Calculations on ZnBePbSe$_{3}$ (P3m1, trigonal) with B3LYP yield a theoretical band-gap energy of 1.25 eV.
Calculations on Ga$_{4}$Cu$_{3}$AgSe$_{8}$ (P1, triclinic) with HSE06 yield a theoretical band-gap energy of 1.37 eV.